At the rev-vdW-DF2 level, PS3F [Pc] shows a volume of the conventional unit cell of 226.1 Å³ and a number of atoms in the cell of 10.
At the MACE-MPA-0 (machine-learned potential) level, HfNi2P2 [I4/mmm] shows a cell volume of 129.5 Å³, a number of formula units Z of 2 and a volume per atom of 12.95 Å³.
According to r2SCAN meta-GGA, Al4C2Ge [R3m] has a conventional cell volume (hexagonal axes, 21 atoms) of 301.0 Å³.
At the DFT (PBEsol) level, Lu2Co3NiSi4 [C222] shows a conventional cell volume of 276.2 Å³ and a number of atoms in the cell of 20.